Calculated properties

When CdS (0001) contacted by GdSi is calculated with r²SCAN with HSE06 band edges (remark: this method failed a lab check: a barrier's change between two contacts on one III–V crystal; this method failed a lab check: a barrier's change between two nitrides or other such compounds on Si or Ge; 4f levels left out), the n-type SBH is -0.613 eV and the p-type SBH is 2.78 eV.

When a substitutional zinc impurity at the tin site next to a substitutional nitrogen impurity at the oxygen site (Zn_Sn–N_O) in rutile tin(IV) oxide [P4₂/mnm, tetragonal] is calculated with PBE0, the transition level ε(+2/+3) measured from the VBM is 2.05 eV, the transition level ε(0/+2) measured from the VBM is 2.60 eV and the transition level ε(-2/0) measured from the VBM is 2.62 eV.

When Sr2NiHfS5 [Cmc21] is calculated with hybrid DFT (HSE06), the calculated band gap E_g is 1.30 eV.

We ran DFT (r2SCAN) on Hf₆N₂O [P3̄1m, trigonal] and found that its calculated band gap E_g is 0.00 eV.

When C₁₁H₁₃N₅ [P1̄, triclinic] is calculated with r²SCAN+rVV10, the effective mass m_n* for electrons 5° away from the c axis is 7.8 m_0, the conduction-band effective mass at 6° from [11̄0] is 17 m_0 and the conduction-band effective mass at 22° from [110] is 46 m_0.

We ran r²SCAN+U on FeTiF₆ [C2, monoclinic] and found that its AFM ordering temperature (T_N) is 2.8 K, its mean-field estimate of the ordering temperature is 4.1 K, its Curie-Weiss temperature θ_CW is -4.3 K, its magnon energy bandwidth is 0.60 meV and its maximum spin wave speed c_max is 0.45 km/s.

We ran r²SCAN+rVV10 on PbClF (001) [P4/nmm]/CdSnP₂ (100) [I4̄2d] and found that its work of interfacial separation is 0.404 J m⁻², its closest atomic contact across the interface is 2.76 Å and its potential step due to the interface dipole is 0.206 eV.

When the (0001) surface of NiAs2O6 [P-31m] (ending in half a plane of Ni over 3 O, from the bulk band edges) is calculated with r²SCAN+U, the VBM depth below vacuum is 6.95 eV.

We ran HISS on TlCdSbBr₆(112̄0) surface [P312, trigonal] (14.3 Å thick) and found that its VBM depth below vacuum is 7.38 eV.

When TiTaMoRu₃ [P3m1, trigonal] is calculated with r²SCAN+SOC, the formation energy per atom is -0.28 eV per atom.

When Co₇Al₃ [C2/m, monoclinic] is calculated with DFT (r2SCAN), the compression modulus is 178 GPa.

When a barium vacancy defect (Vac_Ba) in BaAlNbO₅ [C2/c, monoclinic] is calculated with r²SCAN with HSE06 band edges, the zero-phonon line energy E_ZPL for capture of an electron by the defect with charge -1 is 2.95 eV, the structural relaxation energy after a defect of charge -1 captures an electron is 1.26 eV, the ⟨ħω⟩ (e⁻ capture, initial q = -1) is 55 meV, the Huang–Rhys factor S (lower bound, electron capture, q = -1) is 22.7, the classical ΔE_b for nonradiative electron capture at charge -1 is 0.57 eV and the emission maximum assuming radiative electron capture by a center of charge -1 is 1.69 eV.

We ran r²SCAN+U on LiNiSi₄O₁₀ [P2/c, monoclinic] and found that its calculated minimum direct band gap is 1.79 eV.

We ran r²SCAN+U on NiCo2Ti3(PO4)6 [R3] and found that its atomic volume is 12.0 Å³ per atom.

When NaAg₃O₂F₂ [Pbam, orthorhombic] (non-spin-polarized) is calculated with DFT (r2SCAN), the formation energy per atom is -1.07 eV per atom.

We ran DFT (r2SCAN) on HfCrAl₄ [Pmma, orthorhombic] (remark: metallic, and in good metals electrons carry most of the heat) and found that its K/G is 1.87, its P-wave velocity V_P is 5.61 km/s, its shear-wave speed c_s is 3.13 km/s, its mean sound speed is 3.49 km/s, its θ_D is 407 K and its minimal lattice thermal conductivity (k_min) is 1.0 W/m·K.

We ran r²SCAN+rVV10 with HSE06 band edges on a Co (0001) [P6₃/mmc] contact to SrZnO₂ (001) [Pnma] (remark: this method failed a lab check: a barrier's change between two metals on one substrate) and found that its n-type SBH is 0.794 eV and its p-type SBH is 3.06 eV.

We ran hybrid DFT (HSE06) on AgMnUSe4 [Imma] and found that its calculated band gap E_g is 0.00 eV.

We ran DFT (r2SCAN) on NbPd [Pmma, orthorhombic] and found that its lowest zone-center optical phonon frequency (negative if imaginary) is 57.84 cm⁻¹.

We ran r²SCAN+rVV10 on CsBrF [I4/mmm] and found that its energy separation between the two highest valence bands is 0.00 eV.

When Mo(110) on TeO2(101) (paratellurite structure) is calculated with r²SCAN+rVV10 (remark: the interface didn't stay intact), the film–substrate separation is 1.10 Å.

We ran DFT (r2SCAN) on Fe₂MnSi [Fm3̄m, cubic] and found that its E_coh is 4.49 eV per atom.

When MgCr₂O₆ [Amm2, orthorhombic] is calculated with r²SCAN+U, the hole effective mass along the b axis is 3.6 m_0 and the a-axis hole mass m_h,a is 19 m_0.

When Ti3Si [Pm-3n] is calculated with SevenNet-0 (machine-learned potential), the atomic volume is 15.5 Å³ per atom.

We ran DFT (r2SCAN) on TiVRu2 [P4/mmm] and found that its plasma frequency is 5.09 eV, its root-mean-square Fermi velocity is 4.17 ×10⁵ m/s, its ρ_0λ product is 8.90 ×10⁻¹⁶ Ω m², its minimum plasma frequency is 5.02 eV, its max. plasma freq. is 5.23 eV and its ρ_0λ along the best axis is 8.08 ×10⁻¹⁶ Ω m².

We ran DFT (r2SCAN) on YLa [P-6m2] and found that its formation energy per atom is 0.05 eV per atom.

When K₂TiN₂ [P3̄m1, trigonal] is calculated with r²SCAN+SOC, the density of electronic states g(E) within roughly 0.2 eV on either side of the Fermi level is 0.455 states/eV per atom.

When P₄ON₆ [Pnnm, orthorhombic] is calculated with DFT (r2SCAN), the shear modulus μ is 76 GPa and the Young's modulus is 198 GPa.

When BaGa [R3̄m, rhombohedral] (uniaxial [112̄0] strain of +1.5%) is calculated with HISS, the energy relative to the unstrained structure is 1.044 meV per atom and the σ (uniaxial, tension positive) is 0.739 GPa.

We ran r²SCAN+rVV10 on Cs₂TlRuCl₆ [Fm3̄m, cubic] and found that its magnetization M is 0.10 μB per atom.

When BaSiTeO₆ [P312, trigonal] is calculated with DFT (r2SCAN) (remark: signs depend on the cell's orientation), the electronic part of the linear electro-optic coefficient r22 is 1.07 pm/V and the electronic part of the linear electro-optic coefficient r41 is 0.00 pm/V.

When NH4(HF)3F [R3c] is calculated with r²SCAN+rVV10, the ab-plane hole mass is 44 m_0 and the hole effective mass along [001] is 5.3 m_0.